| formula | space group | case | method | lowest optical phonon at the zone centre (negative if imaginary) [cm⁻¹] |
|---|---|---|---|---|
| nickel trialuminide | #12 | +2% strain applied along the [100] axis | DFT-LDA | 87.38 |